First-principles data

Si₂CNF in Pca2₁ was studied in r²SCAN+rVV10, where its crystallographic density Dx equals 2.95 g cm⁻³, its energy relative to the most stable decomposition products equals 64 meV per atom and its E_coh equals 6.00 eV/atom.

Within r²SCAN+U, Li₃Ni₂O₅ in C2 is found to have a crystallographic density Dx of 4.46 g cm⁻³ and an energy relative to the most stable decomposition products of 28 meV per atom.

LiGaH4 in Cmcm was studied in DFT-r2SCAN, where its crystallographic density Dx equals 2.09 g cm⁻³, its energy relative to the most stable decomposition products equals 9 meV per atom and its E_coh equals 2.45 eV/atom.

LiLuTe₂ in R3̄m was studied in r²SCAN+rVV10, where its crystallographic density Dx equals 6.60 g cm⁻³, its energy relative to the most stable decomposition products equals 7 meV per atom and its E_coh equals 4.24 eV/atom.

orthorhombic lanthanum lutetium oxide was studied in DFT-r2SCAN, where its crystallographic density Dx equals 8.21 g cm⁻³, its energy relative to the most stable decomposition products equals -12 meV per atom and its E_coh equals 7.14 eV/atom.

Ca₃H₂S₂ in R3̄m was studied in DFT-r2SCAN, where its crystallographic density Dx equals 2.33 g cm⁻³ and its E_coh equals 4.08 eV/atom.

Within r²SCAN+U+rVV10, CuMnBr₄ in I4̄ is found to have a crystallographic density Dx of 4.20 g cm⁻³ and an energy relative to the most stable decomposition products of 92 meV per atom.

Within r²SCAN+rVV10, CsLuMgSe₃ in Cmcm is found to have a crystallographic density Dx of 5.25 g cm⁻³, an energy relative to the most stable decomposition products of 11 meV per atom and an E_coh of 4.34 eV/atom.

silver tetrafluoroaurate (AgAuF₄) in C2/m was studied in DFT-r2SCAN, where its crystallographic density Dx equals 6.49 g cm⁻³, its energy relative to the most stable decomposition products equals 35 meV per atom and its E_coh equals 2.89 eV/atom.

NbMo₂Al in P4₂/mmc was studied in DFT-PBEsol, where its crystallographic density Dx equals 8.32 g cm⁻³ and its electronic DOS g(EF) equals 0.62 per eV per atom.

Within DFT-r2SCAN, Mg₃NiSi₂ in Pmn2₁ is found to have a crystallographic density Dx of 3.17 g cm⁻³, an E_coh of 3.36 eV/atom and an electronic DOS g(EF) of 0.252 per eV per atom.

Within r²SCAN+rVV10, Hg₃Po₂Cl₂ in I2₁3 is found to have a crystallographic density Dx of 8.69 g cm⁻³, an energy relative to the most stable decomposition products of -49 meV per atom and an E_coh of 1.88 eV/atom.

Within r²SCAN+rVV10, Ba2VN3 in Cmce is found to have a crystallographic density Dx of 5.59 g cm⁻³ and an E_coh of 5.32 eV/atom.

Within DFT-r2SCAN, Cs₁₀Ag₅F₁₆ in I4/m is found to have a crystallographic density Dx of 5.01 g cm⁻³, an energy relative to the most stable decomposition products of 27 meV per atom and an E_coh of 3.43 eV/atom.

quartz-type BAsO4 in P3121 was studied in DFT-PBE, where its crystallographic density Dx equals 3.83 g cm⁻³, its energy relative to the most stable decomposition products equals 48 meV per atom and its E_coh equals 5.24 eV/atom. In the lab, it shows a density of 4.004 g/cm³ (high-pressure trigonal, quartz type, calculated from X-ray cell).

Ni3S2 in R32 was studied in DFT-r2SCAN, where its crystallographic density Dx equals 6.08 g cm⁻³, its energy relative to the most stable decomposition products equals -47 meV per atom, its E_coh equals 4.41 eV/atom and its electronic DOS g(EF) equals 0.40 per eV per atom. In experiments on it, the density is 5.82 g/cm³ (heazlewoodite, measured specific gravity, natural mineral) and the cohesive energy is 4.3 eV per atom.

Within DFT-PBE, Y₂CI₂ in P3̄m1 is found to have a crystallographic density Dx of 4.83 g cm⁻³, an energy relative to the most stable decomposition products of 97 meV per atom and an E_coh of 4.68 eV/atom.

Within DFT-PBE, Ba₄Bi₂O₉ in P321 is found to have a crystallographic density Dx of 6.65 g cm⁻³, an energy relative to the most stable decomposition products of 0 meV per atom and an E_coh of 4.64 eV/atom.

Within DFT-r2SCAN, GdMg2P2 in P-3m1 is found to have a crystallographic density Dx of 4.28 g cm⁻³, an energy relative to the most stable decomposition products of 49 meV per atom, an E_coh of 3.92 eV/atom and an electronic DOS g(EF) of 0.30 per eV per atom.

NbRhSb in P6₃mc was studied in DFT-r2SCAN, where its crystallographic density Dx equals 9.00 g cm⁻³, its E_coh equals 5.26 eV/atom and its electronic DOS g(EF) equals 0.44 per eV per atom.

Co2Al2Se2S3 in C2 was studied in DFT-r2SCAN, where its crystallographic density Dx equals 3.69 g cm⁻³, its energy relative to the most stable decomposition products equals 22 meV per atom and its E_coh equals 4.21 eV/atom.

Within r²SCAN+U, Li₄WO₅ in Cm is found to have a crystallographic density Dx of 5.57 g cm⁻³.

SrCo₂H₆ in Pmma was studied in DFT-r2SCAN, where its crystallographic density Dx equals 4.35 g cm⁻³, its energy relative to the most stable decomposition products equals 27 meV per atom, its E_coh equals 3.06 eV/atom and its electronic DOS g(EF) equals 0.15 per eV per atom.

PtCuBe2 in Cmme was studied in DFT-r2SCAN, where its crystallographic density Dx equals 10.75 g cm⁻³, its energy relative to the most stable decomposition products equals 40 meV per atom, its E_coh equals 4.74 eV/atom and its electronic DOS g(EF) equals 0.32 per eV per atom.